Calculated properties

When In2O3 in C2/m is calculated with DFT-PBEsol, the unit cell volume is 368.6 Å³ and the number of formula units Z is 6.

We ran DFT-PBE on wurtzite CdSe and found that its unit cell volume is 120.3 Å³ and its number of formula units Z is 2.

We ran DFT (r2SCAN) on CaLaPtCu in Amm2 and found that its unit cell volume (Z = 2) is 194.2 Å³.

When Mn2Ag2AlS6 in C2/m is calculated with DFT-PBEsol, the unit cell volume is 424.4 Å³ and the number of atoms in the cell is 22.

When Mo3Nb3CN5 in P4mm is calculated with DFT-PBEsol, the unit cell volume (Z = 1) is 122.5 Å³.

We ran DFT (r2SCAN) on BaSbO2Cl in Cmcm and found that its unit cell volume (20 atoms) is 421.2 Å³.

We ran PBE+D3(BJ) on TiVTe4 in P2/m and found that its unit cell volume is 146.4 Å³ and its number of formula units Z is 1.

We ran DFT (r2SCAN) on FeSi3 in P21/m and found that its unit cell volume (8 atoms) is 109.0 Å³.